Calculated properties

We ran r2SCAN+rVV10 on Ba$_2$YGaS$_5$ in Cmc2$_1$ and found that its B/G ratio is 1.92, its longitudinal sound velocity v$_L$ is 4.35 km s⁻¹, its shear wave velocity is 2.41 km s⁻¹, its average sound speed v$_{avg}$ is 2.69 km s⁻¹, its T$_D$ is 270 K and its minimum lattice thermal conductivity is 0.58 W/(m K).

We ran r2SCAN+U on double perovskite Mn$_2$FeReO$_6$ and found that its B/G ratio is 2.50, its longitudinal sound velocity v$_L$ is 5.83 km s⁻¹, its shear wave velocity is 2.97 km s⁻¹, its average sound speed v$_{avg}$ is 3.33 km s⁻¹, its T$_D$ is 449 K and its minimum lattice thermal conductivity is 1.3 W/(m K).